Simulation summary

We ran hybrid DFT (HSE06) on Cu2 F8 Zr1 (space group I222) and found that its electronic contribution to the dielectric constant is 2.41, its refraction index is 1.55, its birefringence magnitude is 0.065, its normal-incidence reflectivity from ε∞ is 0.047 and its αel is 10.6 Å³ per formula unit.
We ran hybrid DFT (HSE06) on Ni1 O6 Sr4 (space group R-3c) and found that its electronic contribution to the dielectric constant is 4.42, its refraction index is 2.10, its birefringence magnitude is 0.043, its normal-incidence reflectivity from ε∞ is 0.126 and its αel is 19.9 Å³ per formula unit.
When Cd1 Sn1 Te4 Tl2 (space group I-42m) is calculated with r2SCAN and r2SCAN+rVV10, the electronic contribution to the dielectric constant is 11.7, the ε_ion is 16.6, the refraction index is 3.42, the birefringence magnitude is 0.168, the normal-incidence reflectivity from ε∞ is 0.300 and the αel is 48.7 Å³ per formula unit.
We ran hybrid DFT (HSE06) on Ag1 F4 Li1 O4 V2 (space group P2/c) and found that its electronic contribution to the dielectric constant is 3.90, its refraction index is 1.97, its birefringence magnitude is 0.331, its normal-incidence reflectivity from ε∞ is 0.107 and its αel is 16.1 Å³ per formula unit.
When P1 S2 Se2 Y1 (space group P-1) is calculated with r2SCAN and r2SCAN+rVV10, the electronic contribution to the dielectric constant is 5.63, the ε_ion is 4.93, the refraction index is 2.37, the birefringence magnitude is 0.292, the normal-incidence reflectivity from ε∞ is 0.166 and the αel is 21.6 Å³ per formula unit.
We ran DFT (r2SCAN) on Al3 Ga1 O6 (space group R-3) and found that its electronic contribution to the dielectric constant is 3.28, its ε_ion is 7.64, its refraction index is 1.81, its birefringence magnitude is 0.013, its normal-incidence reflectivity from ε∞ is 0.083 and its αel is 9.04 Å³ per formula unit.
When As1 Ba1 In1 O1 (space group Pmc21) is calculated with hybrid DFT (HSE06), the electronic contribution to the dielectric constant is 5.93, the refraction index is 2.44, the birefringence magnitude is 0.448, the normal-incidence reflectivity from ε∞ is 0.175 and the αel is 16.5 Å³ per formula unit.
We ran r2SCAN+U and HSE06 on Cu2 Mn3 O8 (space group C2/m) and found that its electronic contribution to the dielectric constant is 6.27, its ε_ion is 7.17, its refraction index is 2.50, its birefringence magnitude is 0.400, its normal-incidence reflectivity from ε∞ is 0.184 and its αel is 19.9 Å³ per formula unit.
When O6 Rh1 Sr3 Tb1 (space group R-3c) is calculated with hybrid DFT (HSE06), the electronic contribution to the dielectric constant is 4.13, the refraction index is 2.03, the birefringence magnitude is 0.168, the normal-incidence reflectivity from ε∞ is 0.116 and the αel is 19.1 Å³ per formula unit.
We ran r2SCAN and r2SCAN+rVV10 on Cl2 Cs1 Cu2 I1 (space group P21/m) and found that its electronic contribution to the dielectric constant is 3.62, its ε_ion is 2.48, its refraction index is 1.90, its birefringence magnitude is 0.093, its normal-incidence reflectivity from ε∞ is 0.097 and its αel is 18.4 Å³ per formula unit.
When Ca1 Si1 Sr1 (space group Pnma) is calculated with DFT (r2SCAN), the electronic contribution to the dielectric constant is 12.2, the ε_ion is 12.4, the refraction index is 3.49, the birefringence magnitude is 0.046, the normal-incidence reflectivity from ε∞ is 0.307 and the αel is 17.1 Å³ per formula unit.
We ran hybrid DFT (HSE06) on La1 Nb3 O12 Sr3 (space group R3) and found that its electronic contribution to the dielectric constant is 4.27, its refraction index is 2.07, its birefringence magnitude is 0.166, its normal-incidence reflectivity from ε∞ is 0.121 and its αel is 31.6 Å³ per formula unit.